Task: estimate the r2SCAN result for a (101)-oriented chalcopyrite BeGeP2 surface (terminated by a half-occupied layer of P, with Be beneath).
Answer: perpendicular relaxation of the outermost phosphorus atoms away from the slab's central plane -0.18 Å

Task: estimate the r2SCAN+U result for the (010) surface of BaY2NiO5 (Immm) (ending in 2 O over BaY2NiO).
Answer: perpendicular relaxation of the outermost oxygen atoms away from the slab's central plane -0.53 Å

Task: estimate the r2SCAN result for a (001)-oriented ZnSn2O5 surface (Cmcm, No. 63) (terminated by a half-occupied layer of ZnO, with O beneath).
Answer: perpendicular relaxation of the outermost oxygen atoms away from the slab's central plane -0.07 Å and perpendicular relaxation of the outermost zinc atoms away from the slab's central plane -0.57 Å

Q: What does r2SCAN+rVV10 give for the (110) surface of CuC2N3 (copper(I) dicyanamide) (Cmcm, No. 63) (N-terminated, with 2 C beneath)?
A: The perpendicular relaxation of the outermost nitrogen atoms away from the slab's central plane is 0.05 Å.